Crystal & Space group & Theory & Remark & Electron band mass [mₑ] \\
\hline
B-Ta2O5 & C2/c & AK13 & doubtful & 1.53 \\
SrIn2(P2O7)2 & C2/c & r2SCAN & - & 0.54 \\
ZnCd4SeTe4 & Imm2 & PBEsol & - & 0.06 \\
Zn4AsPI2 & #82 & r2SCAN+rVV10 & - & 0.16 \\